{"formula": "Ta3Pd2", "sg": "I4/mmm", "xc": "PBEsol", "bulk modulus [GPa]": 219}